Calculated properties

When Mn2Mo (Fmmm) is calculated with SevenNet-l3i5 (machine-learned potential), the volume of the unit cell is 152.0 Å³, the number of formula units Z is 4 and the volume per atom is 12.67 Å³. We ran r2SCAN on SnInV₄C₂ (P6̄m2) and found that its volume of the unit cell (8 atoms) is 106.7 Å³. When Ruddlesden–Popper In₂La₂BaO₇ is calculated with r2SCAN, the volume of the unit cell is 734.4 Å³ and the number of formula units Z is 4. When SrO (P63/mmc) is calculated with HSE06, the volume of the unit cell (4 atoms) is 67.42 Å³ and the volume per atom is 16.86 Å³.